formula	symmetry	theory	Re ε<sub>r</sub> at 633 nm wavelength	imaginary permittivity ε″ at 633 nm
Au3 Mg2 Pd3	Pmmm, orthorhombic	r²SCAN	-9.6	20
La4BiSb2Te	P2/m	r2SCAN+rVV10	10	8.7